| Crystal | Functional | Electronic heat capacity coefficient γ [mJ/(mol K²)] |
|---|---|---|
| antiperovskite Co3NZn | PBEsol+DMFT | 41.560 |